Computed values

Q: What does HSE06 give for In8AlGaP6Sb4 (C2)?
A: The unit-cell volume (40 atoms) is 1120 Å³.

Q: What does PBEsol give for Heusler TiNi2Al?
A: The unit-cell volume (Z = 4) is 197.7 Å³.

Task: estimate the r2SCAN result for rock-salt MgSe.
Answer: unit-cell volume 163.9 Å³ and number of atoms in the cell 8

Task: estimate the r²SCAN+rVV10 result for Na2SnBi (P4/mmm).
Answer: unit-cell volume 106.6 Å³, number of formula units Z 1 and volume per atom 26.64 Å³

Task: estimate the r2SCAN result for LaPt4Zn6 (P-6m2).
Answer: unit-cell volume (Z = 1) 186.3 Å³

Q: What does PET-OMat-S (machine-learned potential) give for Ta3S4 (P63/m)?
A: The unit-cell volume is 271.3 Å³ and the number of atoms in the cell is 14.

Q: What does vdW-DF-cx give for CoAgNi (P3m1) (remark: doubtful)?
A: The unit-cell volume is 38.59 Å³, the number of formula units Z is 1 and the volume per atom is 12.86 Å³.

Q: What does rVV10 give for ZrTa2VS8 (P2/m)?
A: The unit-cell volume (Z = 1) is 244.9 Å³ and the volume per atom is 20.41 Å³.

Task: estimate the r2SCAN result for CeIr2Ge2 (P4/nmm).
Answer: unit-cell volume (10 atoms) 182.4 Å³

Task: estimate the r2SCAN result for BaMg6AgAu3 (Amm2).
Answer: unit-cell volume (22 atoms) 480.3 Å³ and volume per atom 21.83 Å³

Task: estimate the PBE+D3(BJ) result for bismoclite (BiOCl).
Answer: unit-cell volume 111.9 Å³ and number of formula units Z 2

Q: What does PBE give for HfOS (P4/nmm)?
A: The unit-cell volume is 82.08 Å³ and the number of atoms in the cell is 6.

Task: estimate the HSE06+D3 result for Ba(PF6)2 (P-42_1m).
Answer: unit-cell volume 438.3 Å³ and number of atoms in the cell 30

Q: What does vdW-DF3-opt2 give for VW3 (P4/mmm)?
A: The unit-cell volume (Z = 1) is 60.81 Å³.

Task: estimate the PBEsol result for VNbCSi (R3m).
Answer: unit-cell volume (hexagonal axes, Z = 3) 151.5 Å³ and volume per atom 12.63 Å³

Q: What does TM give for BaAu (P63/mmc)?
A: The unit-cell volume (4 atoms) is 135.7 Å³ and the volume per atom is 33.92 Å³.

Q: What does r2SCAN give for Zr4Ni3Ir (Pmm2)?
A: The unit-cell volume (Z = 1) is 136.7 Å³.

Task: estimate the optB86b-vdW result for TlAgSe (P2_1/m).
Answer: unit-cell volume 156.8 Å³, number of atoms in the cell 6 and volume per atom 26.14 Å³

Task: estimate the r2SCAN result for Fe10Al6B (P-31m).
Answer: unit-cell volume (Z = 1) 207.4 Å³

Task: estimate the r2SCAN result for hexagonal perovskite Ba5Nb4O15.
Answer: unit-cell volume (Z = 1) 345.8 Å³ and volume per atom 14.41 Å³

Task: estimate the rVV10 result for Nb2TiSnS8 (P-1).
Answer: unit-cell volume (Z = 1) 256.9 Å³ and volume per atom 21.41 Å³

Task: estimate the r²SCAN+rVV10 result for BaSbO2Cl (Cmcm).
Answer: unit-cell volume (Z = 4) 411.2 Å³

Task: estimate the PBEsol result for HfTiSi4 (Amm2).
Answer: unit-cell volume 179.0 Å³ and number of formula units Z 2

Task: estimate the MACE-MPA-0 (machine-learned potential) result for CoNi2Si6 (Immm).
Answer: unit-cell volume (Z = 2) 238.1 Å³ and volume per atom 13.23 Å³